Calculated properties

We ran LDA on SnIn<sub>2</sub>ZnN<sub>4</sub> [Pm] and found that its unit cell volume is 113.4 Å³, its number of formula units Z is 1 and its volume per atom is 14.17 Å³.